[PET-OMat-S (machine-learned potential)] B4P2NSb (P-4m2): conventional cell volume (8 atoms) = 93.29 Å³, volume per atom = 11.66 Å³
[DFT (PBEsol)] Y5O7 (C2/m): cell volume = 321.0 Å³, number of formula units Z = 2
[r2SCAN+rVV10] Tl3SbSe3 (R3m): conventional cell volume (hexagonal axes, 21 atoms) = 639.0 Å³
[GFN1-xTB (tight binding)] InGaAl6As8 (Imm2): unit cell volume = 705.6 Å³, number of atoms in the cell = 32
[DFT (r2SCAN)] Fe11Si5 (Pm-3m): volume of the unit cell (Z = 1) = 169.6 Å³, volume per atom = 10.60 Å³
[rev-vdW-DF2] dinitrogen monoxide (Pnma): cell volume V (Z = 4) = 192.1 Å³
[r2SCAN+rVV10] Na3Sn2Bi (P4/mmm): conventional cell volume (Z = 1) = 157.2 Å³, volume per atom = 26.20 Å³
[PET-OMAD-S (machine-learned potential)] Cd2Cu2Ca3P4 (P-3m1): cell volume V = 213.9 Å³, number of atoms in the cell = 11, volume per atom = 19.45 Å³
[DFT (PBEsol)] TaN (P-62m): unit cell volume = 67.44 Å³, number of formula units Z = 3
[hybrid DFT (HSE06)] RbTlPb2Cl6 (R3): unit cell volume (hexagonal axes, Z = 3) = 1049 Å³
[DFT (PBEsol)] Ga2PAs (P3m1): cell volume = 85.31 Å³, number of atoms in the cell = 4
[hybrid DFT (HSE06)] Bi3Ca8AsO2 (Amm2): unit cell volume (28 atoms) = 723.4 Å³
[DFT (r2SCAN)] Ag2CdSnS4 (I-42m): volume of the unit cell (16 atoms) = 393.1 Å³
[SevenNet-0 (machine-learned potential)] Ge3Si7 (Cm): unit-cell volume = 426.0 Å³, number of atoms in the cell = 20
[PET-OMat-S (machine-learned potential)] NiVGe (P2_1/m): unit-cell volume = 76.77 Å³, number of formula units Z = 2
[rev-vdW-DF2] Sn2AsSe2 (C2/m): unit cell volume = 254.5 Å³, number of atoms in the cell = 10